Task: estimate the r²SCAN result for AgBaGaIn₂ (space group I4mm).
Answer: Ga NQCC (absolute value) 4.55 MHz and frequency of the uppermost Ga NQR line 2.27 MHz

Task: estimate the r²SCAN result for AlGeTi (space group Cmcm).
Answer: Al NQCC (absolute value) 3.14 MHz, frequency of the uppermost Al NQR line 0.932 MHz, V_zz at the Ge nucleus 13.0 ×10²¹ V/m², asymmetry parameter η of the Ge EFG tensor 0.50, Ge NQCC (absolute value) 61.8 MHz and frequency of the uppermost Ge NQR line 10.1 MHz